Calculations on VTiSi2 (Pmmm, No. 47) with PBE yield a unit-cell volume of 55.18 Å³ and a number of atoms in the cell of 4.
With r2SCAN, we obtain for ZnPt3La2Si4 (P-4m2, No. 115) a unit-cell volume (10 atoms) of 183.1 Å³ and a volume per atom of 18.31 Å³.
Calculations on Pb2BiPS6 (C2/m) with RPBE yield a unit-cell volume of 493.0 Å³ and a number of atoms in the cell of 20.
With PBEsol, we obtain for RbMgH2Cl (P4/mmm) a unit-cell volume (Z = 1) of 91.31 Å³.
Calculations on Zr2HfSSe3Te2 (Cm, No. 8) with r2SCAN+D3(BJ) yield a unit-cell volume (Z = 2) of 485.9 Å³.
Calculations on SnMg4SiO8 (F-43m, No. 216) with PBEsol yield a unit-cell volume of 583.3 Å³, a number of formula units Z of 4 and a volume per atom of 10.42 Å³.
Calculations on Ga3CuNiPdY3 (P-6, No. 174) with TM yield a unit-cell volume (Z = 1) of 164.8 Å³.
With r2SCAN+rVV10, we obtain for SrCaSn (Pnma) a unit-cell volume of 413.9 Å³, a number of atoms in the cell of 12 and a volume per atom of 34.49 Å³.
With r2SCAN+SOC, we obtain for D019 YMg3 a unit-cell volume (Z = 2) of 200.5 Å³ and a volume per atom of 25.06 Å³.
Calculations on ZnMgO2 (P3m1, No. 156) with rigid-ion Morse (force field) yield a unit-cell volume of 47.37 Å³ and a number of atoms in the cell of 4.
Calculations on chalcopyrite AlCuTe2 with PET-OMat-S+D3(BJ) (machine-learned potential) yield a unit-cell volume of 428.7 Å³ and a number of formula units Z of 4.
Calculations on ZrHf2Pb2N3 (I4/mmm, No. 139) with r2SCAN yield a unit-cell volume (16 atoms) of 276.8 Å³.
With PBE, we obtain for ScLiTe2 (R3m, No. 160) a unit-cell volume (hexagonal axes, Z = 3) of 409.1 Å³.
Calculations on Ge2MoS7 (Pc, No. 7) with r2SCAN+rVV10 yield a unit-cell volume (40 atoms) of 904.0 Å³.
With HSE03, we obtain for Ni3Fe8Mn (Pmmm, No. 47) a unit-cell volume (12 atoms) of 149.3 Å³ and a volume per atom of 12.44 Å³.
Calculations on FrCdCl3 (Pm-3m) with PET-MAD-S 1.6+D3(BJ) (machine-learned potential) yield a unit-cell volume of 143.7 Å³ and a number of atoms in the cell of 5.
With SevenNet-l3i5 (machine-learned potential), we obtain for thortveitite-type Sc2Ge2O7 (C2/m, No. 12) a unit-cell volume (Z = 2) of 283.0 Å³.
Calculations on AgInW2O8 (I-4) with MACE-MPA-0 (machine-learned potential) yield a unit-cell volume of 309.9 Å³, a number of atoms in the cell of 24 and a volume per atom of 12.91 Å³.
With PBEsol, we obtain for Al2Au8Y (C2/m, No. 12) a unit-cell volume (22 atoms) of 389.2 Å³.
Calculations on CaN2 (Pa-3, No. 205) with r2SCAN+rVV10 yield a unit-cell volume of 170.5 Å³ and a number of formula units Z of 4.
Calculations on Li5Mn3P4O16 (Pm, No. 6) with r2SCAN+U yield a unit-cell volume (28 atoms) of 289.8 Å³.
Calculations on TiCl4 (P2/c, No. 13) with rev-vdW-DF2 yield a unit-cell volume of 247.4 Å³ and a number of formula units Z of 2.
Calculations on CrPb2Se2Te (P3m1, No. 156) with PBEsol yield a unit-cell volume of 153.2 Å³ and a number of formula units Z of 1.
With SCAN, we obtain for cubic GaP a unit-cell volume of 161.9 Å³, a number of formula units Z of 4 and a volume per atom of 20.24 Å³.
With PBEsol, we obtain for Ag3CuTi2 (P-6m2, No. 187) a unit-cell volume of 93.43 Å³, a number of formula units Z of 1 and a volume per atom of 15.57 Å³.
Calculations on IrSr6N (C2/m, No. 12) with r2SCAN+rVV10 yield a unit-cell volume (Z = 2) of 598.7 Å³.
Calculations on GaAlSc2N4 (P3m1, No. 156) with PET-OMat-S (machine-learned potential) yield a unit-cell volume of 309.8 Å³ and a number of formula units Z of 3.
Calculations on SrBaAs2 (P-6m2, No. 187) with vdW-DF3-opt1 yield a unit-cell volume of 131.2 Å³ and a number of formula units Z of 1.
With PET-OMAD-S (machine-learned potential), we obtain for AlRu3Ta4 (P4/mmm, No. 123) a unit-cell volume (8 atoms) of 126.1 Å³.
With MACE-MPA-0 (machine-learned potential), we obtain for Sn2IrRhCa (P4/nmm, No. 129) a unit-cell volume (Z = 2) of 220.5 Å³.
Calculations on Mg6STe5 (Cm, No. 8) with PET-OMat-S (machine-learned potential) yield a unit-cell volume (24 atoms) of 775.7 Å³.
With r2SCAN+U, we obtain for GaFe3Mn8Li4O16 (P-4m2, No. 115) a unit-cell volume (Z = 1) of 389.8 Å³ and a volume per atom of 12.18 Å³.